First-principles data

With r2SCAN+SOC, we obtain for orthorhombic Ba₂Cd₃AgGe₄ in No. 21 a volume of the unit cell of 489.5 Å³ and a number of atoms in the cell of 20.
Calculations on cubic Ag₂Se in No. 224 with CHGNet 0.3.0 (machine-learned potential) yield a cell volume V of 189.4 Å³, a number of formula units Z of 2 and a volume per atom of 31.57 Å³.
With GGA-PBE, we obtain for orthorhombic SnAl₂ in No. 71 a cell volume V of 124.8 Å³ and a number of atoms in the cell of 6.
Calculations on monoclinic Rb₂GaScO₄ in No. 10 with vdW-DF3-opt1 yield a cell volume V (Z = 1) of 110.1 Å³.
Calculations on ilmenite-type MnGeO3 in R-3 with r2SCAN+rVV10 yield a volume of the unit cell (hexagonal axes, Z = 6) of 309.6 Å³.
With r2SCANh, we obtain for hemimorphite (Zn₄Si₂O₇(OH)₂·H₂O) a conventional cell volume (Z = 2) of 457.2 Å³.
With r²SCAN, we obtain for monoclinic AuMnO₂ in No. 12 (remark: not the ground state) a cell volume V of 100.8 Å³ and a number of formula units Z of 2.
With HSE, we obtain for Sr3Ge7Si5O27 in P1 a unit cell volume (42 atoms) of 512.0 Å³.
Calculations on trigonal KNiO₆I in No. 149 with PET-OMAD-S (machine-learned potential) yield a unit cell volume of 131.9 Å³ and a number of formula units Z of 1.
With MACE-MPA-0 (machine-learned potential), we obtain for orthorhombic BaSrCd₄Ag₂Zn₂ in No. 38 a cell volume V of 514.9 Å³ and a number of formula units Z of 2.
Calculations on BaMoSe3 in Pm-3m with PET-MAD-S 1.6 (machine-learned potential) yield a unit cell volume (Z = 1) of 126.7 Å³.
With PBE+D3(BJ), we obtain for trigonal InGaAlSb₃ in No. 156 a unit cell volume of 187.0 Å³ and a number of formula units Z of 1.
Calculations on monoclinic Ca₂AcSbO₆ in No. 7 with r²SCAN yield a unit-cell volume (Z = 2) of 280.2 Å³.
With r²SCAN, we obtain for orthorhombic ZnSiO₃ in No. 57 a cell volume of 557.0 Å³, a number of formula units Z of 8 and a volume per atom of 13.93 Å³.
Calculations on monoclinic Sr₄AlIn₃ in No. 6 with PET-OMat-S (machine-learned potential) yield a unit-cell volume of 291.8 Å³, a number of formula units Z of 1 and a volume per atom of 36.47 Å³.
With rVV10, we obtain for monoclinic MgNbVO₂F₈ in No. 8 a cell volume of 392.1 Å³ and a number of atoms in the cell of 26.
With r²SCAN, we obtain for rhombohedral Na₂MgC₂O₆ in No. 148 a unit cell volume (hexagonal axes, 33 atoms) of 341.8 Å³.
Calculations on Ba2RuRhSi2 in P-4m2 with r2SCAN+rVV10 yield a unit cell volume of 167.0 Å³ and a number of formula units Z of 1.
With r²SCAN, we obtain for Cs2MgHgF6 in Fm-3m a unit-cell volume (40 atoms) of 665.2 Å³ and a volume per atom of 16.63 Å³.
With r²SCAN, we obtain for tetragonal Cu₂GaBSe₄ in No. 82 a unit cell volume of 308.3 Å³ and a number of atoms in the cell of 16.
Calculations on monoclinic Ag₂CdGeSeS₃ in No. 8 with HSE yield a unit cell volume (16 atoms) of 384.6 Å³.
With r²SCAN, we obtain for FePd2Au in P4/mmm a unit cell volume (4 atoms) of 60.04 Å³ and a volume per atom of 15.01 Å³.
With GFN1-xTB (tight binding), we obtain for trigonal Ti₅NbC₃ in No. 157 a conventional cell volume of 107.4 Å³ and a number of formula units Z of 1.
Calculations on cubic RuZn₆ in No. 225 with TM yield a cell volume V of 412.3 Å³ and a number of atoms in the cell of 28.
Calculations on GaAl2P2As in P3m1 with HSE yield a unit cell volume (Z = 2) of 254.6 Å³ and a volume per atom of 21.22 Å³.
With RPBE, we obtain for CsCl-type IrAl a conventional cell volume (Z = 1) of 27.84 Å³.
Calculations on tetragonal YAg₄Zn₂ in No. 139 with GAM yield a volume of the unit cell (14 atoms) of 278.5 Å³.
With r²SCAN, we obtain for Zr4Ir4Cu4Al3Ga in P-43m a volume of the conventional unit cell of 248.6 Å³, a number of formula units Z of 1 and a volume per atom of 15.54 Å³.
Calculations on rhombohedral BaCa₃(CO₃)₄ in No. 155 with r²SCAN yield a volume of the unit cell (hexagonal axes) of 808.8 Å³ and a number of formula units Z of 3.
Calculations on tetradymite-type Sb₂Te₂Se in No. 166 with r2SCAN+D4 yield a unit cell volume (hexagonal axes, Z = 3) of 469.5 Å³ and a volume per atom of 31.30 Å³.
Calculations on orthorhombic Ge₄S₂SeTe in No. 47 with SevenNet-0 (machine-learned potential) yield a volume of the unit cell of 183.3 Å³ and a number of formula units Z of 1.
Calculations on orthorhombic MnPd₂PtO₆ in No. 65 with MACE-MPA-0 (machine-learned potential) yield a unit-cell volume of 234.2 Å³ and a number of atoms in the cell of 20.